First-principles data

| Formula | Space group | Theory | Relative coherence contribution to the lattice thermal conductivity at room temperature (dispersion-corrected r2SCAN) [%] | Anisotropy factor κ_lat(max)/κ_lat(min) at room temperature from the BTE with the r2SCAN meta-GGA | Lowest directional κL at room temperature (r2SCAN, phonon BTE) [W/m·K] | Mean fractional phonon linewidth ⟨Γ/ω⟩ at room temperature from vdW-corrected r²SCAN [%] | Average lattice thermal conductivity at room temperature from the Boltzmann transport equation with r2SCAN [W/m·K] |
|---|---|---|---|---|---|---|---|
| Cs2SnGeTe4 | P21/c | Boltzmann equation in r2SCAN+rVV10 | 51 | 1.19 | 0.20 | 5.4 | 0.22 |